Computed values

Crystal; Space group; Case; Theory; Computed smallest direct gap [eV]
C2SiTi; P-4m2, tetragonal; -1% biaxial strain in the (110) plane; HSE; 1.028